Computed values

PBEsol+DMFT at 600 K, paramagnetic run on ilmenite-type sodium manganese trichloride, double counting: following, kelvin: 600 finished: largest long-time local moment (z component, paramagnetic DMFT) = 4.9 μB